First-principles data

Task: estimate the HSE06 with spin–orbit coupling result for holes in YAlS<sub>3</sub> [Pnma].
Answer: Seebeck coefficient (1e+18 cm⁻³ doping, 900 K) 680 uV/K, Seebeck coefficient (1e+19 cm⁻³ doping, 900 K) 482 uV/K, Seebeck coefficient (1e+20 cm⁻³ doping, 900 K) 290 uV/K and Seebeck coefficient (1e+21 cm⁻³ doping, 900 K) 127 uV/K

Q: What does HSE06 with spin–orbit coupling give for holes in BiSbTe<sub>2</sub>S [R3m]?
A: The Seebeck coefficient (1e+19 cm⁻³ doping, 900 K) is 133 uV/K, the Seebeck coefficient (1e+20 cm⁻³ doping, 900 K) is 238 uV/K and the Seebeck coefficient (1e+21 cm⁻³ doping, 900 K) is 116 uV/K.

Task: estimate the HSE06 with spin–orbit coupling result for holes in yttrium oxyfluoride [Fddd].
Answer: Seebeck coefficient (1e+18 cm⁻³ doping, 900 K) 839 uV/K, Seebeck coefficient (1e+19 cm⁻³ doping, 900 K) 641 uV/K, Seebeck coefficient (1e+20 cm⁻³ doping, 900 K) 442 uV/K and Seebeck coefficient (1e+21 cm⁻³ doping, 900 K) 246 uV/K

Task: estimate the HSE06 with spin–orbit coupling result for holes in cesium aluminum sulfate [P-3m1].
Answer: Seebeck coefficient (1e+18 cm⁻³ doping, 900 K) 860 uV/K, Seebeck coefficient (1e+19 cm⁻³ doping, 900 K) 662 uV/K, Seebeck coefficient (1e+20 cm⁻³ doping, 900 K) 464 uV/K and Seebeck coefficient (1e+21 cm⁻³ doping, 900 K) 263 uV/K

Task: estimate the r²SCAN with spin–orbit coupling result for conduction electrons in Ba<sub>2</sub>GeO<sub>2</sub>S<sub>2</sub> [P2<sub>1</sub>/m].
Answer: Seebeck coefficient (1e+18 cm⁻³ doping, 900 K) -604 uV/K, Seebeck coefficient (1e+19 cm⁻³ doping, 900 K) -407 uV/K, Seebeck coefficient (1e+20 cm⁻³ doping, 900 K) -220 uV/K and Seebeck coefficient (1e+21 cm⁻³ doping, 900 K) -93 uV/K

Task: estimate the HSE06 with spin–orbit coupling result for electrons in CdAl4P4Se [R3m].
Answer: Seebeck coefficient (1e+18 cm⁻³ doping, 900 K) -614 uV/K, Seebeck coefficient (1e+19 cm⁻³ doping, 900 K) -416 uV/K, Seebeck coefficient (1e+20 cm⁻³ doping, 900 K) -224 uV/K and Seebeck coefficient (1e+21 cm⁻³ doping, 900 K) -70 uV/K

Task: estimate the HSE06 with spin–orbit coupling result for conduction electrons in strontium trisulfide [P-42<sub>1</sub>m].
Answer: Seebeck coefficient (1e+18 cm⁻³ doping, 900 K) -705 uV/K, Seebeck coefficient (1e+19 cm⁻³ doping, 900 K) -507 uV/K, Seebeck coefficient (1e+20 cm⁻³ doping, 900 K) -315 uV/K and Seebeck coefficient (1e+21 cm⁻³ doping, 900 K) -152 uV/K

Task: estimate the r²SCAN with spin–orbit coupling result for conduction electrons in calcium aluminum pentahydride [P2<sub>1</sub>/c].
Answer: Seebeck coefficient (1e+18 cm⁻³ doping, 900 K) -602 uV/K, Seebeck coefficient (1e+19 cm⁻³ doping, 900 K) -405 uV/K and Seebeck coefficient (1e+20 cm⁻³ doping, 900 K) -213 uV/K